DFT results

According to LDA, Ag2CdGeTe4 [I-42m] has a cell volume (16 atoms) of 485.8 Å³.
At the HISS level, Al2Ga2N3P [Cm] shows a unit cell volume of 203.1 Å³, a number of formula units Z of 2 and a volume per atom of 12.69 Å³.
According to PET-OMat-S (machine-learned potential), Cr4Mo3WN8 [P-3m1] has a unit cell volume of 148.5 Å³ and a number of formula units Z of 1.
According to MEAM (force field), CoNi5 [C2/m] has a unit-cell volume of 131.6 Å³ and a number of atoms in the cell of 12.
According to PET-OMat-S (machine-learned potential), orthorhombic cesium tin tribromide has a unit-cell volume (Z = 4) of 789.7 Å³ and a volume per atom of 39.49 Å³.
According to r2SCAN, Rb4ZrO4 [P-42_1c] has a volume of the conventional unit cell (18 atoms) of 401.4 Å³.
According to r2SCAN+rVV10, TeSe2 [P-3m1] has a cell volume V (3 atoms) of 82.29 Å³.
According to PBEsol, Cd4ZnS4Te [Imm2] has a unit cell volume of 503.3 Å³ and a number of formula units Z of 2.
At the r2SCAN level, MnPd4 [I4/m] (remark: not the ground state) shows a volume of the conventional unit cell of 149.6 Å³ and a number of atoms in the cell of 10.
According to PBEsol, NaCuS [P2_13] has a cell volume (Z = 4) of 220.4 Å³.
At the EAM (force field) level, Co3PtPd [R3m] shows a volume of the unit cell (hexagonal axes, 15 atoms) of 190.9 Å³ and a volume per atom of 12.73 Å³.
According to r2SCAN, BaLa2Si2S2 [R-3m] has a unit cell volume (hexagonal axes, 21 atoms) of 542.0 Å³ and a volume per atom of 25.81 Å³.
According to MACE-MPA-0 (machine-learned potential), Fe3GeS4O [P-6m2] has a cell volume of 160.1 Å³ and a number of atoms in the cell of 9.
According to LDA, Mn3PdC [Pm-3m] (remark: not the ground state; doubtful) has a cell volume (Z = 1) of 51.35 Å³.
At the PBEsol level, V2CrRh5 [Imm2] shows a cell volume V of 417.4 Å³ and a number of atoms in the cell of 32.
According to r2SCAN+rVV10, BaMg2S3 [Cmcm] has a cell volume V of 545.8 Å³ and a number of formula units Z of 4.
According to r2SCAN+U+rVV10, MoAs2O7 [P2_1/c] has a volume of the unit cell (Z = 4) of 556.8 Å³.
According to SevenNet-0 (machine-learned potential), ordered Mo0.5W0.5Co2Ni [Cmmm] has a unit cell volume (16 atoms) of 189.7 Å³.
At the PBEsol level, K2NiTe2 [C2/m] shows a cell volume of 303.4 Å³ and a number of formula units Z of 2.
At the PET-OMat-S (machine-learned potential) level, Sc2InAlN4 [Cmmm] shows a unit cell volume of 178.7 Å³ and a number of atoms in the cell of 16.
According to PBEsol, BaGa2Ge2 [Cmcm] has a cell volume (Z = 4) of 470.8 Å³.
According to r2SCAN+rVV10, SbAs3Te6 [Cm] has a unit cell volume (20 atoms) of 610.8 Å³.
According to r2SCAN+rVV10, TiTaNbCo [F-43m] has a unit cell volume of 242.3 Å³ and a number of formula units Z of 4.
According to HSE06, Rb2CsKAg4S4 [C2/m] has a cell volume V of 666.3 Å³ and a number of formula units Z of 2.